DFT results

intermetallic CsSnBi (space group P63mc) by r2SCAN+rVV10 → shortest Sn–Bi bond length 3.00 angstrom, shortest Cs–Bi bond length 3.83 angstrom
InAs/AlxGa1−xSb (x = 0.375) grown on InAs(110) by HSE06 + SOC → Ec(second layer) - Ec(first layer) 1.211 eV, Ev(first layer) - Ev(second layer) -0.499 eV, theoretical energy gap of the first layer 0.300 eV, theoretical energy gap of the second layer 1.012 eV
WO3 (space group P21/c) by r²SCAN → linear strain along a (%) per 1% increase in volume 0.17, percent change in lattice parameter b per 1% change in volume 0.48, % change in c per 1% change in cell volume 0.34
intermetallic HfCo6Al5 (space group Cmmm) by r²SCAN → elastic modulus c44 125 GPa, elastic modulus c55 130 GPa, elastic modulus c66 79.1 GPa
calcium nickel phosphide Ca2NiP (space group Amm2) by r²SCAN → interband contribution to ε2 at 0.5 eV 22, interband contribution to ε2 at 0.75 eV 16, interband contribution to ε2 at 1 eV 12, interband contribution to ε2 at 1.25 eV 11, interband contribution to ε2 at 1.5 eV 15, interband contribution to ε2 at 2 eV 11
gallium(III) arsenide, diffusion of interstitial P, singly positive by RPA+ on r2SCAN's orbitals (remark: r2SCAN's gap at that k-point is only 0.47 eV in one structure, and the RPA is unsure at small gaps) → activation energy for 3D migration 0.65 eV
lanthanum yttrium gold telluride La2YAuTe5 (space group Cmc21) by r2SCAN shifted to the HSE06 gap + SOC → theoretical energy difference ΔE (absorption onset minus band gap) 0.35 eV, direct optical absorption onset E_onset at 10 μm⁻¹ 1.41 eV, absorption coefficient at 589 nm from direct transitions 20 per μm, limiting efficiency of a 0.5-micrometre-thick solar cell based on the direct absorption spectrum 9.3 %
MnNbCl6 (space group C2/c) by HSE06 → theoretical Eg^dir 1.64 eV